According to mBEEF, MnRuNiAl (space group F4̄3m) has a magnetic moment per atom of 1.02 Bohr magnetons per atom.
At the r2SCAN level, TaNi₂Zn (space group P4/mmm) shows an ε2 at 3 eV excluding the intraband (Drude) term of 11 and an ε2 at 5 eV excluding the intraband (Drude) term of 9.8.
At the rev-vdW-DF2 level, GeClI (space group Pnma) (on the lattice of SnClI) shows a calculated band gap Eg of 2.16 eV.
At the r2SCAN + SOC level, holes in the valence band of SrBiCuOSe₂ (space group P2₁/m) (remark: The undoped crystal's own electrons and holes change the coefficient by 10 μV/K or more up to 10¹⁸ per cm³ at 600 K and up to 10¹⁹ at 900 K, and the second set's often at heavier doping and lower temperature too. Those values, of which some even have their sign reversed, hang on the gap, and on giving electrons and holes the same relaxation time. r2SCAN usually makes a gap too narrow. HSE06 gives these bands a gap of 1.40 eV) shows a Seebeck coefficient α for a doping density of 1e+18/cm³ at 300 K of 635 μV K⁻¹, a Seebeck coefficient α for a doping density of 1e+19/cm³ at 300 K of 437 μV K⁻¹, a Seebeck coefficient α for a doping density of 1e+20/cm³ at 300 K of 244 μV K⁻¹ and a Seebeck coefficient α for a doping density of 1e+21/cm³ at 300 K of 88 μV K⁻¹.
According to HSE06, Tl₂MnSnTe₄ (space group I4̄2m) has a calculated smallest direct gap of 0.94 eV and a calculated band gap in the presence of spin-orbit coupling of 0.79 eV.
At the r2SCAN level, LaP₅O₁₄ (space group P2₁/c) shows a ΔE_hull of 0.0 meV per atom, a cohesive energy Ec of 5.58 eV/atom and a density of 3.23 g/cm3.
According to r2SCAN+U, BaLaBiCuO₅ (space group P4mm) has an average QTAIM atomic volume of Ba of 24.8 Å^3, an average QTAIM atomic volume of La of 17.5 Å^3, an average QTAIM atomic volume of Bi of 22.0 Å^3, an average QTAIM atomic volume of Cu of 10.8 Å^3 and an average QTAIM atomic volume of O of 14.1 Å^3.
At the a dielectric-dependent hybrid + SOC level, a SrGeO₃/La₀.₅Bi₀.₅GaO₃ heterostructure on a (001) SrTiO₃ substrate (remark: this method failed a lab check: barrier for electrons) shows a CBO (second layer relative to the first layer) of 2.453 eV.